DFT results

geikielite (MgTiO3) (space group R-3), Ti on Mg's site, in the growth that favours it most by r²SCAN with HSE06 band edges (remark: further charges may be stable) → E_form at the VBM (q = +2) -7.81 eV, E_form at the VBM (q = +1) -3.88 eV, E_form at the VBM (q = -1) 5.04 eV
feldspar-type Ga₂SrSi₂O₈, lanthanum-for-strontium substitution, growth conditions giving the lowest defect formation energy by r²SCAN with HSE06 band edges → E_form at the VBM (q = +1) -3.38 eV, E_form at the VBM (q = -1) 6.18 eV
black P (space group Cmce), Se on P's site, in the growth that favours it most by r²SCAN+rVV10 with HSE06 band edges → E_form at the VBM (q = +1) 1.24 eV, E_form at the VBM (q = 0) 1.36 eV, E_form at the VBM (q = -1) 1.85 eV
AuAsO₄ (space group C2/c), molybdenum-for-arsenic substitution, in equilibrium with the host's decomposition products by r²SCAN with HSE06 band edges → E_form at the VBM (q = +1) -0.71 eV, E_form at the VBM (q = 0) 1.38 eV, E_form at the VBM (q = -1) 4.45 eV